[r2SCAN] PtCuPS2 (Cmc2_1, #36), temp. 300 K: cubic anharmonic force as a percentage of the harmonic force at classical thermal displacements = 14, percent of heat-carrying phonon scattering due to four-phonon processes = 11, percentage of κ_lat carried by phonon coherences = 1
[r2SCAN] SrTiN2 (strontium titanium nitride) (P4/nmm, #129), temp. 300 K: cubic anharmonic force as a percentage of the harmonic force at classical thermal displacements = 13, percent of heat-carrying phonon scattering due to four-phonon processes = 7, percentage of κ_lat carried by phonon coherences = 2
[r2SCAN] Al7C3N3 (P63mc), at 300 K: cubic anharmonic force as a percentage of the harmonic force at classical thermal displacements = 13, percent of heat-carrying phonon scattering due to four-phonon processes = 4, percentage of κ_lat carried by phonon coherences = 1
[r2SCAN] tetragonal FeCaAsF, temp. 600 K: cubic anharmonic force as a percentage of the harmonic force at classical thermal displacements = 28, percent of heat-carrying phonon scattering due to four-phonon processes = 18, percentage of κ_lat carried by phonon coherences = 6
[r²SCAN+rVV10] intermetallic Nd3Au3Bi4 (I-43d, #220), temp. 300 K: cubic anharmonic force as a percentage of the harmonic force at classical thermal displacements = 20, percent of heat-carrying phonon scattering due to four-phonon processes = 4, percentage of κ_lat carried by phonon coherences = 10
[r²SCAN+rVV10] Ga2Mg2Se3S2 (P-3m1, #164), temp. 600 K: cubic anharmonic force as a percentage of the harmonic force at classical thermal displacements = 28, percent of heat-carrying phonon scattering due to four-phonon processes = 12, percentage of κ_lat carried by phonon coherences = 5
[r2SCAN] Ba3Ru2O9 (barium ruthenium oxide) (R-3c, #167), temp. 300 K: cubic anharmonic force as a percentage of the harmonic force at classical thermal displacements = 19, percent of heat-carrying phonon scattering due to four-phonon processes = 6, percentage of κ_lat carried by phonon coherences = 13
[r²SCAN+U] CuMnP2O8 (P2_1/m, #11), temp. 600 K: cubic anharmonic force as a percentage of the harmonic force at classical thermal displacements = 20, percent of heat-carrying phonon scattering due to four-phonon processes = 25, percentage of κ_lat carried by phonon coherences = 35
[r2SCAN] HfPN3 (C2/c, #15), temp. 600 K: cubic anharmonic force as a percentage of the harmonic force at classical thermal displacements = 17, percent of heat-carrying phonon scattering due to four-phonon processes = 15, percentage of κ_lat carried by phonon coherences = 16
[r²SCAN+rVV10] ordered Mg0.2Cd0.8Te (I-4m2, #119), temp. 300 K: cubic anharmonic force as a percentage of the harmonic force at classical thermal displacements = 24, percent of heat-carrying phonon scattering due to four-phonon processes = 32, percentage of κ_lat carried by phonon coherences = 3
[r2SCAN] MgH2Se2O8 (P2_1/c, #14), temp. 300 K: cubic anharmonic force as a percentage of the harmonic force at classical thermal displacements = 17
[r2SCAN] alpha-SrGeP2O8, temp. 300 K: cubic anharmonic force as a percentage of the harmonic force at classical thermal displacements = 13, percent of heat-carrying phonon scattering due to four-phonon processes = 9, percentage of κ_lat carried by phonon coherences = 11